- In7Br9 in Pa-3: r2SCAN+rVV10 mean electron effective mass 0.84 electron masses
- TlOsP₂O₈ in P-3, no. 147: r²SCAN mean electron effective mass 4.00 electron masses
- AuCs₅Br₄ in I4/mmm, no. 139: r2SCAN+rVV10 mean electron effective mass 0.51 electron masses
- Tl2CdGeS4 in I-42m: HSE06 mean electron effective mass 0.40 electron masses
- Hg₂SnMgS₄ in I-42m, no. 121: HISS mean electron effective mass 0.40 electron masses
- Li₄Cs₂PSb in Pmm2, no. 25: r²SCAN mean electron effective mass 0.29 electron masses
- CaMg5Se6 in C2/m: TASK mean electron effective mass 0.41 electron masses
- AlCuSiTe₄ in I-4, no. 82: r²SCAN mean electron effective mass 0.53 electron masses